DFT results

Formula  Space group  Theory  Transverse elastic wave velocity in the polycrystal [km s⁻¹]  Elastic Debye temperature θ_D [K]
titanium aluminum boride (Ti2AlB6)  R-3m  PET-OMAD-S (machine-learned potential)  7.048  1134
K4H3I  Pm-3m  AM05  2.043  209.7